Simulation summary

MnFePt2Ni4 in Pmm2, (001) biaxial strain, ε_∥ = +1.6%, ε_⊥ = 0
functional: BEEF-vdW
density of states within about 0.2 eV of the Fermi level: 0.721 states/eV per atom
spin polarisation near the Fermi level: -38.70 %
largest spin moment on one atom: 3.515 μB

TlInGa2I4 in P2/m
functional: r2SCAN+rVV10
electrons per atom (filled shells, Ga 4s): 2.0
band centre from the valence band top (filled shells, Ga 4s): -4.17 eV
electrons per atom (filled shells, Ga 4p): 1.1
electrons per atom (filled shells, I 5p): 5.1
band centre from the valence band top (filled shells, I 5p): -2.83 eV

Cs3PaU2As6 in C2/m
functional: HSE06
calculated least direct gap: 1.37 eV

Sr-terminated strontium zirconate (101) (orthorhombic perovskite type)–molybdenum (110) interface
functional: r2SCAN+rVV10
remark: this method failed a lab check: a work of adhesion's change between two substrates
work of separation: 1.09 J/m²
work of adhesion (at most twice the metal's surface energy): 1.09 J/m²
contact angle: 133 degrees

CoRuP2 in P21/m
functional: r²SCAN
volume: 12.5 Å³/atom

CaInBr3 in Cmcm
functional: r²SCAN
calculated band gap: 3.47 eV

Tl2UTe2Br2 in P-1
functional: r2SCAN+rVV10 shifted to the HSE06 gap
calculated onset above band gap: 0.05 eV
onset of direct absorption at 10 per μm: 2.32 eV
direct absorption at 589 nm: 3.3 per μm
efficiency of an ideal solar cell 0.5 μm thick by direct absorption: 29.9 %

Mg6Pd5In in Immm
functional: r²SCAN
resistivity times mean free path along worst axis: 12.6 ×10⁻¹⁶ Ω m²

CaLaAg2 in P4/mmm
functional: r²SCAN
resistivity times mean free path along worst axis: 12.6 ×10⁻¹⁶ Ω m²

Ti3TeO8 in P1, hole carriers
functional: HSE06 + spin-orbit coupling
remark: The holes are so heavy that they may hop rather than move in bands, which the calculation assumes
Seebeck coefficient at 900 K (doping 1e+18 per cm³): 781 μV/K
Seebeck coefficient at 900 K (doping 1e+19 per cm³): 583 μV/K
Seebeck coefficient at 900 K (doping 1e+20 per cm³): 384 μV/K
Seebeck coefficient at 900 K (doping 1e+21 per cm³): 178 μV/K

ZrPS in P4/nmm
functional: r²SCAN
field gradient Vzz (Zr): -1.42 ×10²¹ V/m²
field gradient's asymmetry (Zr): 0.00
quadrupole coupling size (Zr): 6.05 MHz
highest NQR line (Zr): 1.82 MHz
field gradient Vzz (P): -8.17 ×10²¹ V/m²
field gradient's asymmetry (P): 0.00

Sc3CrMn8 in P1
functional: r²SCAN
elastic constant (C11): 124 GPa
elastic constant (C12): 31.1 GPa
elastic constant (C13): 27.4 GPa
elastic constant (C22): 143 GPa
elastic constant (C23): 16.7 GPa
elastic constant (C33): 143 GPa

TiZnAl in Imma
functional: r²SCAN
quadrupole coupling size (Zn): 3.66 MHz
highest NQR line (Zn): 1.04 MHz
field gradient Vzz (Al): 0.88 ×10²¹ V/m²
field gradient's asymmetry (Al): 0.04
quadrupole coupling size (Al): 3.14 MHz
highest NQR line (Al): 0.941 MHz

BaGe2P2 in P42mc, Si(P), defect formation energy minimized over growth conditions
functional: r2SCAN with HSE06 band edges
formation energy with Fermi level in mid gap: 1.80 eV

TlHSeO4 in P21/m
functional: r²SCAN
electron density of states mass: 0.74 m_e
effective density of conduction states at 300 K: 1.6e+19 per cm³
distance to the next conduction band: 0.00 eV
hole mass: 2.1 m_e
hole density of states mass: 6.4 m_e
effective density of valence states at 300 K: 4e+20 per cm³

Li3Bi2PuSe6 in C2/m
functional: r²SCAN
mean electron mass: 13.00 m_e

HfI4 in C2/c, Ho(Hf)
functional: r2SCAN+rVV10 with HSE06 band edges
remark: further charges may be stable
unpaired electrons outside 4f shells (charge 0): 1
unpaired electrons outside 4f shells (charge -1): 0.00

TlDyP2Se6 in P21
functional: r²SCAN
mean electronic permittivity: 7.50
mean static permittivity: 12.6
mean polar phonon: 15 meV
mean phonon: 21 meV

HfAuSi in Pnma
functional: r²SCAN
interband ε2 (0.5 eV): 50
interband ε2 (0.75 eV): 33
interband ε2 (1 eV): 22
interband ε2 (1.25 eV): 19
interband ε2 (1.5 eV): 16
interband ε2 (2 eV): 23

Cs3LiTh2Se6 in C2/m
functional: r2SCAN+rVV10
nearest neighbours (Th–Se): 2.92 Å
nearest neighbours (Li–Se): 2.98 Å
nearest neighbours (Cs–Se): 3.56 Å

Al6As5Sb in R3, Vac(As)^{0} (site 3 of 3), simulation box of 48 atoms
functional: PBEsol
remark: doubtful: the moment doesn't fit the electron count, so bands are partly filled on this k-mesh
net spin moment of the cell: 0.749 μB
largest spin moment on one atom: 0.034 μB

Y7Pd2Zn in P4/mbm
functional: r²SCAN
volume: 26.9 Å³/atom

Cu2MnInS4 in I-42m
functional: HSE06
calculated gap of one spin: 2.57 eV

EuZn2Ge2 in P4/nmm
functional: r²SCAN
largest spin moment within a sphere: 6.84 μB

Tl2ReCl2Br4 in C2/m
functional: HSE06
remark: not the ground state
net moment: 0.33 μB/atom

SrS3 in Aea2, Cl(S), 8b site (0.14, 0.17, 0.64)
functional: r2SCAN+rVV10 with HSE06 band edges
remark: further charges may be stable
unpaired electrons (charge 0): 1
unpaired electrons (charge -1): 0.00

CuAlP2Se6 in R3
functional: r2SCAN+rVV10 shifted to the HSE06 gap
refractive index at 589 nm (across c): 3.35
refractive index at 589 nm (along c): 2.50

BaAlSi5O2N7 in P1, T/K = 300
functional: r²SCAN
lattice thermal conductivity within one 100 nm grain (a): 6.9 W/(m K)
lattice thermal conductivity within one 100 nm grain (b): 5.6 W/(m K)
lattice thermal conductivity within one 100 nm grain (c): 5.3 W/(m K)

PdAgAuAl in P4mm
functional: r²SCAN
states at the Fermi level per eV per atom of its element (Pd 4d): 0.20
states at the Fermi level per eV per atom of its element (Ag 4d): 0.044
states at the Fermi level per eV per atom of its element (Au 5d): 0.078
states at the Fermi level per eV per atom of its element (Al 3p): 0.30

RbCeTeSe in R3m
functional: r2SCAN+rVV10
shear modulus: 18.9 GPa
Young's modulus: 47.6 GPa
Poisson ratio: 0.26
density: 4.96 g/cm³
hydrostatic bulk modulus: 32.5 GPa
universal anisotropy index: 0.86

UNi2B2C in I4/mmm
functional: r²SCAN
remark: metallic, and in good metals electrons carry most of the heat
bulk over shear modulus: 2.23
longitudinal sound speed: 5.62 km/s
transverse sound speed: 2.97 km/s
mean sound speed: 3.33 km/s
Debye temperature: 448 K
minimum lattice thermal conductivity: 1.3 W/(m K)

Ca5Ag4Zn in P4/mmm
functional: r²SCAN
width of hyperbolic range: 0.00 eV
mean interband ε2 from 800 to 2500 nm: 7.2